Simulation summary

When Sc$_{2}$Zn$_{3}$Ga (Pmm2) is calculated with r2SCAN, the field gradient Vzz (Ga) is 7.83 ×10²¹ V/m², the field gradient's asymmetry (Ga) is 0.07, the quadrupole coupling size (Ga) is 32.4 MHz and the highest NQR line (Ga) is 16.2 MHz.

We ran r²SCAN+rVV10 on BaCoGe (Cmme) and found that its field gradient Vzz (Ba) is -7.96 ×10²¹ V/m², its field gradient's asymmetry (Ba) is 0.15, its quadrupole coupling size (Ba) is 45.4 MHz, its highest NQR line (Ba) is 22.8 MHz, its field gradient Vzz (Co) is 1.25 ×10²¹ V/m² and its field gradient's asymmetry (Co) is 0.51.

When BiRhTiO$_{6}$ (P312) is calculated with r2SCAN, the field gradient Vzz (Bi) is -7.83 ×10²¹ V/m², the field gradient's asymmetry (Bi) is 0.00, the quadrupole coupling size (Bi) is 79.9 MHz, the highest NQR line (Bi) is 13.3 MHz, the field gradient Vzz (Rh) is -1.80 ×10²¹ V/m² and the field gradient's asymmetry (Rh) is 0.00.

We ran r2SCAN on CaCu2Zn4 (I4/mmm) and found that its field gradient Vzz (Ca) is -0.57 ×10²¹ V/m², its field gradient's asymmetry (Ca) is 0.00, its quadrupole coupling size (Ca) is 0.564 MHz, its highest NQR line (Ca) is 0.121 MHz, its field gradient Vzz (Cu) is -2.33 ×10²¹ V/m² and its field gradient's asymmetry (Cu) is 0.00.